Simulation summary

With r²SCAN, we obtain for Ga1 Ru5 Ti4 (P4/mmm) an optical reflectivity R at 450 nm of 61 %, an optical reflectivity R at 550 nm of 58 %, an optical reflectivity R at 633 nm of 57 % and an optical reflectivity R at 650 nm of 56 %.